Simulation summary

We ran r2SCAN+U on CuFeCr<sub>2</sub>O<sub>7</sub> [P1, triclinic] and found that its formation energy is -1.59 eV/atom.